When K₂PdH₄ [I4/mmm] (at 300 K) is calculated with r²SCAN, the phonon thermal conductivity in the a direction inside one 100 nm grain is 2.5 W/m-K, the intragrain lattice thermal conductivity along b for a grain size of 100 nm is 2.5 W/m-K and the lattice thermal conductivity κL of an individual 100 nm crystallite along the c axis is 2.2 W/m-K. When CrPSe₃S [C2/m] (at 300 K) is calculated with r2SCAN+rVV10, the phonon thermal conductivity in the a direction inside one 100 nm grain is 4.1 W/m-K, the intragrain lattice thermal conductivity along b for a grain size of 100 nm is 2.8 W/m-K and the lattice thermal conductivity κL of an individual 100 nm crystallite along the c axis is 0.61 W/m-K. When Sc2GeBr2 [R-3m] (at 600 K) is calculated with r2SCAN+rVV10, the phonon thermal conductivity in the a direction inside one 100 nm grain is 3.5 W/m-K, the intragrain lattice thermal conductivity along b for a grain size of 100 nm is 3.5 W/m-K and the lattice thermal conductivity κL of an individual 100 nm crystallite along the c axis is 0.38 W/m-K. We ran r²SCAN on orthorhombic LiMgN (at 300 K) and found that its phonon thermal conductivity in the a direction inside one 100 nm grain is 6.8 W/m-K, its intragrain lattice thermal conductivity along b for a grain size of 100 nm is 7.5 W/m-K and its lattice thermal conductivity κL of an individual 100 nm crystallite along the c axis is 8.0 W/m-K. We ran r2SCAN+U on Cs₂V₄O₉ [P4₂/m] (at 600 K) and found that its phonon thermal conductivity in the a direction inside one 100 nm grain is 1.2 W/m-K, its intragrain lattice thermal conductivity along b for a grain size of 100 nm is 1.2 W/m-K and its lattice thermal conductivity κL of an individual 100 nm crystallite along the c axis is 0.49 W/m-K. We ran r2SCAN+U on Sr₃FeRhO₆ [R3̄c] (at 600 K) and found that its phonon thermal conductivity in the a direction inside one 100 nm grain is 2.0 W/m-K, its intragrain lattice thermal conductivity along b for a grain size of 100 nm is 2.0 W/m-K and its lattice thermal conductivity κL of an individual 100 nm crystallite along the c axis is 3.7 W/m-K. When Mg₂FeTeO₆ [P1] (at 300 K) is calculated with r2SCAN+U, the phonon thermal conductivity in the a direction inside one 100 nm grain is 5.4 W/m-K, the intragrain lattice thermal conductivity along b for a grain size of 100 nm is 5.2 W/m-K and the lattice thermal conductivity κL of an individual 100 nm crystallite along the c axis is 5.0 W/m-K. We ran r2SCAN+rVV10 on HgSbP [P3m1] (at 300 K) and found that its phonon thermal conductivity in the a direction inside one 100 nm grain is 1.4 W/m-K, its intragrain lattice thermal conductivity along b for a grain size of 100 nm is 1.4 W/m-K and its lattice thermal conductivity κL of an individual 100 nm crystallite along the c axis is 0.93 W/m-K. When ScAlWO6 [P-31c] (at 600 K) is calculated with r²SCAN, the phonon thermal conductivity in the a direction inside one 100 nm grain is 2.9 W/m-K, the intragrain lattice thermal conductivity along b for a grain size of 100 nm is 2.9 W/m-K and the lattice thermal conductivity κL of an individual 100 nm crystallite along the c axis is 2.5 W/m-K. We ran r2SCAN+rVV10 on As₂Te₂S [P1̄] (at 300 K) and found that its phonon thermal conductivity in the a direction inside one 100 nm grain is 0.79 W/m-K, its intragrain lattice thermal conductivity along b for a grain size of 100 nm is 0.90 W/m-K and its lattice thermal conductivity κL of an individual 100 nm crystallite along the c axis is 0.56 W/m-K. When VRhAs [Pnma] (at 600 K) is calculated with r²SCAN, the phonon thermal conductivity in the a direction inside one 100 nm grain is 2.7 W/m-K, the intragrain lattice thermal conductivity along b for a grain size of 100 nm is 3.2 W/m-K and the lattice thermal conductivity κL of an individual 100 nm crystallite along the c axis is 2.9 W/m-K. We ran r²SCAN on β-Na₂CuP₂O₇ (at 300 K) and found that its phonon thermal conductivity in the a direction inside one 100 nm grain is 1.4 W/m-K, its intragrain lattice thermal conductivity along b for a grain size of 100 nm is 1.2 W/m-K and its lattice thermal conductivity κL of an individual 100 nm crystallite along the c axis is 1.6 W/m-K. When CaSc₂O₄ [Pnma] (at 300 K) is calculated with r²SCAN, the phonon thermal conductivity in the a direction inside one 100 nm grain is 3.5 W/m-K, the intragrain lattice thermal conductivity along b for a grain size of 100 nm is 9.1 W/m-K and the lattice thermal conductivity κL of an individual 100 nm crystallite along the c axis is 3.6 W/m-K. We ran r²SCAN on PrP₅ [P2₁/m] (at 600 K) and found that its phonon thermal conductivity in the a direction inside one 100 nm grain is 1.6 W/m-K, its intragrain lattice thermal conductivity along b for a grain size of 100 nm is 2.8 W/m-K and its lattice thermal conductivity κL of an individual 100 nm crystallite along the c axis is 2.2 W/m-K. We ran r2SCAN+rVV10 on Mo2TeSe3 [P3m1] (at 600 K) and found that its phonon thermal conductivity in the a direction inside one 100 nm grain is 11 W/m-K, its intragrain lattice thermal conductivity along b for a grain size of 100 nm is 11 W/m-K and its lattice thermal conductivity κL of an individual 100 nm crystallite along the c axis is 0.36 W/m-K. When MgFeRhO₄ [P4₁22] (at 600 K) is calculated with r2SCAN+U, the phonon thermal conductivity in the a direction inside one 100 nm grain is 6.0 W/m-K, the intragrain lattice thermal conductivity along b for a grain size of 100 nm is 6.0 W/m-K and the lattice thermal conductivity κL of an individual 100 nm crystallite along the c axis is 6.6 W/m-K.